Calculated properties

Q: What does rigid-ion Morse (force field) give for SrAl$_2$O$_4$ in Pnma, no. 62?
A: The unit-cell volume (28 atoms) is 287.1 Å³.

Q: What does SevenNet-l3i5+D3(BJ) (machine-learned potential) give for Hf$_2$N$_2$O in I4/mmm, no. 139?
A: The unit-cell volume is 172.2 Å³, the number of atoms in the cell is 10 and the volume per atom is 17.22 Å³.

Q: What does rev-vdW-DF2 give for Pt$_4$SSe$_7$ in Pm, no. 6?
A: The unit-cell volume is 243.8 Å³ and the number of formula units Z is 1.

Task: estimate the HSE06 result for Ag2PbGeS2Se2 in C2.
Answer: unit-cell volume 403.5 Å³, number of atoms in the cell 16 and volume per atom 25.22 Å³